Calculated properties

compound & space group & theory & remark & formation energy from the elements [eV atom⁻¹] \\
\hline
Si$_4$GeSn$_3$ & Cmm2 & PBEsol & - & 0.1 \\
BaSrNF & R3m & PET-MAD-S 1.6 (machine-learned potential) & - & -2.0 \\
TiSi$_2$N$_4$ & Pnma & r2SCAN & - & -1.3 \\
K$_2$BaAuBO$_3$ & P6$_3$/mmc & r2SCAN & - & -2.0 \\
Mg$_3$ZnPo$_4$ & P$\bar{4}$3m & r2SCAN+rVV10 & - & -0.6 \\
NiAu2In2 & P-3m1 & PBEsol & - & -0.1 \\
GeSnSTe & P2/m & PBEsol & - & -0.2 \\
La3Fe2N6 & I4/mmm & r2SCAN & - & -0.9 \\
RbKCuCl$_4$ & P2$_1$/m & r2SCAN+rVV10 & - & -1.6 \\
Pt$_5$Al & Cmmm & r2SCAN+rVV10 & doubtful: it includes the strain energy of another functional's geometry & -0.5 \\
LaPt$_2$Au$_3$ & P6/mmm & r2SCAN & - & -0.6 \\
Sr2SbCl & R-3m & AM05 & - & -1.7 \\
double perovskite Sr$_2$SmBiO$_6$ & - & r2SCAN & - & -2.6 \\
Ac$_4$RhO$_7$ & C2/m & r2SCAN & - & -3.1 \\
RhBF$_6$ & P$\bar{1}$ & r2SCAN & - & -2.4 \\
CsMgAgSe$_2$ & Cmme & PBEsol & - & -0.9 \\
Sc3N2S & P-3m1 & r2SCAN & - & -2.1 \\
A15 Nb3Ge & Pm-3n & r2SCAN & - & -0.3 \\
AcScSO6 & P312 & r2SCAN & - & -2.5 \\
Mn2Ni8Ga3Al2Si & R3m & r2SCAN & - & -0.4 \\
Au2AlP3S12 & P-42m & rev-vdW-DF2 & - & -0.3 \\
Ba$_2$GdInSe$_5$ & Cmc2$_1$ & RPBE & - & -1.6 \\
MoRh3Ga2 & P4/mmm & PET-OMat-S (machine-learned potential) & - & -0.5 \\
BaAg$_2$ZnGe & Imm2 & r2SCAN & - & -0.3 \\
BiNi$_2$MoO$_4$NF$_2$ & Cm & r2SCAN+rVV10 & - & -1.5 \\
Bi$_2$CuF$_{12}$ & P$\bar{1}$ & r2SCAN+U+rVV10 & - & -2.0 \\
K3La3CeSe8 & R-3m & r2SCAN+rVV10 & - & -2.0 \\
SrCaMgAsSb & Cmc2$_1$ & PBEsol & - & -1.0 \\
CoNi$_4$Be & P4/mmm & r2SCAN & - & -0.1 \\
As$_2$Te$_5$ & Fdd2 & r2SCAN+rVV10 & - & 0.1 \\
BiNi$_3$O$_6$ & R$\bar{3}$m & r2SCAN+U+rVV10 & - & -0.8 \\
La2CuNpS5 & Cmc21 & r2SCAN & - & -2.0 \\